spinel MnSc2S4 by r2SCAN → convex hull distance ΔE_hull 0.0 meV atom⁻¹, cohesive energy per atom 5.20 eV per atom, crystallographic density Dx 3.04 g/cm³; vs observed: density = 3.03 g/cm³ (spinel)
Sr3Ga2P4 (C2/c, monoclinic), (100)-oriented surface by r2SCAN → surface energy 0.66 J/m^2
hexagonal lanthanum sesquioxide (P-3m1, trigonal), vacancy–fluorine defect pair (V(La)–F(O)) by HSE06 (remark: the host may rearrange around F_O–v_La(0); F_O–v_La can rearrange into a lower defect) → metastable (0/-) level relative to the valence band maximum 1.98 eV, metastable (0/-) level's depth below the conduction band minimum 3.33 eV
zircon (ZrSiO4), hydrogen–vacancy defect pair (H(i)–V(Si)) by HSE06 (remark: v_Si can rearrange into a lower defect) → pairing energy (V(Si)′′′′ + H(i)• → (V(Si)–H(i))′′′, positive means attraction) 3.61 eV